formula & symmetry & functional & result \\
\hline
monoclinic YInAl$_2$N$_4$ & No. 10 & DFT (LDA) & unit cell volume (8 atoms) 85.40 Å³ \\
CdTe & - & DFT-PBEsol & unit cell volume (8 atoms) 274.8 Å³; volume per atom 34.35 Å³ \\
cubic PbGe & No. 216 & CHGNet 0.3.0 (machine-learned potential) & unit cell volume (8 atoms) 273.0 Å³; volume per atom 34.13 Å³ \\
cubic CsOs$_2$O$_6$ & No. 227 & DFT-HSE06 & unit-cell volume 1044 Å³; number of formula units Z 8 \\
orthorhombic Nb$_5$Sb & No. 65 & DFT-r2SCAN & volume of the conventional unit cell (12 atoms) 221.9 Å³ \\
B1 CaSe & - & PBE+D3 & unit cell volume (8 atoms) 207.1 Å³ \\
D022 TaAl3 & I4/mmm & PET-OMAD-S (machine-learned potential) & cell volume V 124.7 Å³; number of atoms in the cell 8 \\
W$_{2}$NbCuSe$_{6}$ & P6$_{3}$/mcm & r2SCAN+rVV10 & unit cell volume 385.4 Å³; number of atoms in the cell 20; volume per atom 19.27 Å³ \\
orthorhombic Al$_4$Sb$_3$Se & No. 25 & SevenNet-l3i5 (machine-learned potential) & volume of the conventional unit cell (Z = 1) 184.9 Å³; volume per atom 23.11 Å³ \\
orthorhombic CuMgPt$_2$O$_6$ & No. 65 & r2SCAN+U & volume of the conventional unit cell 216.8 Å³; number of formula units Z 2 \\
1T-TaTe$_2$ & No. 164 & DFT (LDA) & volume of the conventional unit cell 75.80 Å³; number of atoms in the cell 3 \\
trigonal CdZn$_3$S$_3$Se & No. 156 & DFT-PBEsol & unit cell volume 170.8 Å³; number of atoms in the cell 8 \\